| crystal | symmetry | theory | result | measured |
|---|---|---|---|---|
| anti-La2O3-type Mg3N2 | - | r2SCAN+rVV10 | mass per unit volume 2.95 g/cm3; E_compound − E_competing phases 127 meV per atom; cohesive energy 3.84 eV/atom | Mg3N2 (Ia-3): cohesive energy = 442.96 kcal/mol (enthalpy of atomisation at 298.15 K); Mg3N2 (cubic, Ia-3): density = 2.71 g/cm³ (298 K) |
| Co2GaAl | P4/mmm | DFT-LDA | electronic DOS in a window of about ±0.2 eV centered on the Fermi energy 0.535 states/eV per atom; mean Fermi velocity ⟨vF⟩ 2.633 10⁵ m/s | - |